Calculations on Lu3BC3 (#63) with DFT-r2SCAN yield a heat of formation of -0.64 eV atom⁻¹.
With BEEF-vdW, we obtain for Sc3CoZn2 (#123) (remark: doubtful: it includes the strain energy of another functional's geometry) a heat of formation of -0.36 eV atom⁻¹.
Calculations on C15H12ClN5O (#4) with r²SCAN+rVV10 yield a heat of formation of -0.01 eV atom⁻¹.
With DFT-r2SCAN, we obtain for TiSn2O6 (P-31m) a heat of formation of -2.20 eV atom⁻¹.
With DFT-HSE06, we obtain for SrPtGa6 (#123) (remark: doubtful: it includes the strain energy of another functional's geometry) a heat of formation of -0.56 eV atom⁻¹.
Calculations on NiNTe (#71) with r²SCAN+rVV10 yield a heat of formation of -0.04 eV atom⁻¹.
Calculations on Ca3NP (#194) with DFT-r2SCAN yield a heat of formation of -1.11 eV atom⁻¹.
With r²SCAN+rVV10, we obtain for AgMnIn2Te4 (Fmm2) a heat of formation of -0.32 eV atom⁻¹.
With r²SCAN+rVV10, we obtain for Ca3EuO4 (#166) a heat of formation of -3.22 eV atom⁻¹.
Calculations on MgCdScN (#10) (m/n superlattice, m = 1, n = 1) with DFT-PBEsol yield a heat of formation of -0.02 eV atom⁻¹.
With DFT-r2SCAN, we obtain for ScPdIn2 (#123) a heat of formation of -0.57 eV atom⁻¹.
Calculations on Tl2CdUBr8 (#10) with r²SCAN+U yield a heat of formation of -1.23 eV atom⁻¹.
With DFT (LDA), we obtain for Zr3TaC2 (P-3m1) (remark: doubtful: it includes the strain energy of another functional's geometry) a heat of formation of -0.59 eV atom⁻¹.
Calculations on CrRuF6 (#148) with r²SCAN+U yield a heat of formation of -2.44 eV atom⁻¹.
With DFT-r2SCAN, we obtain for OsGe2 (#12) a heat of formation of -0.06 eV atom⁻¹.
Calculations on C11H8IN3O (P-1) with r²SCAN+rVV10 yield a heat of formation of -0.04 eV atom⁻¹.